Simulation summary

When YbZr₂F₁₁ in Ibam is calculated with r²SCAN, the magnitude of the Yb spin magnetic moment with spin-orbit coupling is 0.90 Bohr magnetons and the total ms (with SOC) is 0.92 μB per formula unit.
We ran r2SCAN+U on CuMg₂Ta₂O₈ in C2/c and found that its magnitude of the Cu spin magnetic moment with spin-orbit coupling is 0.75 Bohr magnetons and its total ms (with SOC) is 1.00 μB per formula unit.
When Ca₂Ce₃NpN₆ in C2/m is calculated with r²SCAN, the magnitude of the Ce spin magnetic moment with spin-orbit coupling is 0.53 Bohr magnetons, the magnitude of the Np spin magnetic moment with spin-orbit coupling is 2.46 Bohr magnetons and the total ms (with SOC) is 4.73 μB per formula unit.
When Mn₂AgAu₉ in P4/mmm is calculated with r²SCAN, the magnitude of the Mn spin magnetic moment with spin-orbit coupling is 4.38 Bohr magnetons.
We ran r²SCAN on WNi₂Rh₆ in C2/m and found that its magnitude of the Ni spin magnetic moment with spin-orbit coupling is 0.40 Bohr magnetons and its total ms (with SOC) is 1.31 μB per formula unit.
When La₂PaPuN₆ in P2₁/c is calculated with r²SCAN, the magnitude of the Pu spin magnetic moment with spin-orbit coupling is 1.21 Bohr magnetons.
When Rb₂Li₂PuO₄ in C2/m is calculated with r²SCAN, the magnitude of the Pu spin magnetic moment with spin-orbit coupling is 3.37 Bohr magnetons.
We ran r²SCAN on Zr₆CrBi₂ in P6̄2m and found that its magnitude of the Cr spin magnetic moment with spin-orbit coupling is 2.70 Bohr magnetons and its total ms (with SOC) is 2.88 μB per formula unit.
When LaGdO2I2 in P4mm is calculated with r2SCAN+rVV10, the magnitude of the Gd spin magnetic moment with spin-orbit coupling is 6.84 Bohr magnetons.
When RbAmO₂ in R3̄m is calculated with r²SCAN, the magnitude of the Am spin magnetic moment with spin-orbit coupling is 5.27 Bohr magnetons and the total ms (with SOC) is 5.83 μB per formula unit.
We ran r2SCAN+rVV10 on TaNb₂VTe₈ in R3m and found that its magnitude of the Ta spin magnetic moment with spin-orbit coupling is 0.40 Bohr magnetons, its magnitude of the Nb spin magnetic moment with spin-orbit coupling is 0.51 Bohr magnetons, its magnitude of the V spin magnetic moment with spin-orbit coupling is 1.35 Bohr magnetons and its total ms (with SOC) is 3.18 μB per formula unit.
We ran r2SCAN+U on RbNa2PuI6 in R3 and found that its magnitude of the Pu spin magnetic moment with spin-orbit coupling is 4.76 Bohr magnetons and its total ms (with SOC) is 4.86 μB per formula unit.
We ran r²SCAN on Cs₃Re₄O₄(PO₄)₃ in P4̄3m and found that its magnitude of the Re spin magnetic moment with spin-orbit coupling is 0.24 Bohr magnetons and its total ms (with SOC) is 1.89 μB per formula unit.
When Ba₆AuZn₂N in P2₁/c is calculated with r²SCAN, the magnitude of the Zn spin magnetic moment with spin-orbit coupling is 0.18 Bohr magnetons.
We ran r2SCAN+U on SrLaMnWO6 in I-4 and found that its magnitude of the Mn spin magnetic moment with spin-orbit coupling is 4.13 Bohr magnetons and its magnitude of the W spin magnetic moment with spin-orbit coupling is 0.38 Bohr magnetons.
When SrOs₂O₈ in C2/m is calculated with r2SCAN+rVV10, the magnitude of the Os spin magnetic moment with spin-orbit coupling is 0.32 Bohr magnetons and the total ms (with SOC) is 1.95 μB per formula unit.
When La₆MnSb₁₅ in Imm2 is calculated with r2SCAN+rVV10, the magnitude of the Mn spin magnetic moment with spin-orbit coupling is 3.82 Bohr magnetons and the total ms (with SOC) is 3.97 μB per formula unit.
We ran r2SCAN+rVV10 on RbPuI₆ in C2/m and found that its magnitude of the Pu spin magnetic moment with spin-orbit coupling is 4.10 Bohr magnetons and its magnitude of the I spin magnetic moment with spin-orbit coupling is 0.10 Bohr magnetons.